Calculated properties

Formula & Space group & Case & Method & Result \\
\hline
LaAsO$_{4}$ (lanthanum orthoarsenate) & I4$_{1}$/a & H interstitial, in the growth that favours it most & r2SCAN with HSE06 band edges & formation energy at the VBM for charge state +1 -2.03 eV; formation energy at the VBM for charge state 0 2.57 eV; formation energy at the VBM for charge state -1 6.43 eV \\
Gd3MnAlS7 (gadolinium manganese aluminum sulfide) & P63 & (12-30) slab, 2 S termination above S, from the bulk band edges & DFT-r2SCAN & surface electron affinity χ 4.22 eV \\
Ba7CoV6O21Cl4 & Cmcm & - & r2SCAN+U & electron effective mass along the c axis 5.6 m_e \\
CsRbBr2 & P4/mmm & - & r2SCAN+rVV10 & V$_{zz}$(Cs) 0.00 ×10²¹ V/m²; V$_{zz}$(Rb) 0.00 ×10²¹ V/m² \\